Simulation summary

magnesium yttrium silicide Mg2YSi2 (P4/mmm, No. 123) by PET-MAD-S 1.6 (machine-learned potential) -> cell volume V (5 atoms) 99.78 Å³
silver bismuth oxide Ag3BiO4 (I-42m, No. 121) by PBEsol -> cell volume V (Z = 2) 268.6 Å³